DFT results

a-HfSiNO (atomic ratio Hf:Si:N:O = 18.2:18.2:18.2:45.5), substitutional zirconium on the hafnium site, mean over sites by DFT-HSE06 (remark: this method missed its lab check in oxides; a learned potential made the glass; only 1 of 6 sites gave a value) -> vertical charge transition level above the VBM, charge 0 to -1 4.48 eV, 0 → -1 charge transition level below the conduction band bottom, atoms fixed in the relaxed structure of charge state 0 -0.17 eV
a-InGaZnO (atomic ratio In:Ga:Zn:O = 14.3:14.3:14.3:57.1), substitutional thallium on the indium site, mean over sites by DFT-HSE06 (remark: this method missed its lab check; a learned potential made the glass; only 3 of 6 sites gave a value) -> vertical charge transition level above the VBM, charge +1 to 0 1.87 eV, +1 → 0 charge transition level below the conduction band bottom, atoms fixed in the relaxed structure of charge state +1 0.81 eV